First-principles data

| Compound | Space group | Case | Functional | Result |
|---|---|---|---|---|
| CaPo | P63/mmc | temperature: 900, bands: hse06, carriers: electrons, doping: 19 | AMSET without the carriers' screening of phonons (r2SCAN's bands fitted to HSE06's, with spin-orbit coupling) | Seebeck coefficient calculated with AMSET at 900 K and an electron concentration of 10¹⁹ cm⁻³ -448 μV K⁻¹; maximum n-type power factor at 900 K (AMSET) 15.4 μW/(cm K²); AMSET-calculated best-axis power factor (PF) at 900 K, maximized over electron concentration 16.9 μW/(cm K²); best-to-worst-axis S²σ ratio at 900 K from AMSET, at the electron concentration that maximizes the best-axis S²σ 1.4; ZT at optimal n-type doping (T = 900 K, assumed κ_L) 0.86 |
| tetragonal Sn2BeMgP4 | I-4 | - | AMSET without the carriers' screening of phonons (r2SCAN's bands fitted to HSE06's, with spin-orbit coupling) | Seebeck coefficient calculated with AMSET at 900 K and an electron concentration of 10¹⁹ cm⁻³ -483 μV K⁻¹; inverse electron lifetime due to polar phonons in the impurity-free crystal at 900 K 79.7 per ps; POP share of the total electron scattering rate at 900 K (pure crystal) 87 %; electrical conductivity σ calculated with AMSET for 10¹⁹ cm⁻³ electron doping at 900 K 49 S/cm |